Computed values

* indium aluminum arsenide InAl2As3 (space group Imm2, #44), +1% uniaxial deformation along [001]: DFT (PBEsol) hole effective mass (harmonic mean over directions) 0.167 m0, elastic strain energy 0.478 meV/atom, uniaxial stress (tension positive) 0.639 GPa
* KLiMgTe2 (space group P3m1): DFT (PBEsol) hole effective mass (harmonic mean over directions) 0.606 m0, VRH shear modulus G 13.43 GPa, Young's modulus E in the Hill approximation 33.81 GPa, elastic stiffness c11 45.14 GPa, elastic stiffness c12 17.86 GPa
* SiC2N4 (space group Pn-3m, #224), biaxially strained by +2% in the (001) plane: vdW-DF2 (remark: doubtful) hole effective mass (harmonic mean over directions) 0.928 m0
* Ba6S5Te (space group C2/m, #12): DFT (PBEsol) hole effective mass (harmonic mean over directions) 0.558 m0, VRH shear modulus G 23.95 GPa, Young's modulus E in the Hill approximation 60.57 GPa, VRH Poisson's ratio 0.264, longitudinal wave velocity of the polycrystalline aggregate 4.025 km/s
* sodium lead iridium hydride NaPbIrH6 (space group P3m1, #156): r2SCAN meta-GGA hole effective mass (harmonic mean over directions) 1.382 m0
* C6H3Cl3 (space group C2/c, #15), at 4 GPa: LDA (VWN) hole effective mass (harmonic mean over directions) 1.398 m0
* SrGaScS4 (space group P4/nbm): r2SCAN meta-GGA hole effective mass (harmonic mean over directions) 1.526 m0
* BaHBr2 (space group P2/m, #10): DFT (PBEsol) (remark: doubtful) hole effective mass (harmonic mean over directions) 0.878 m0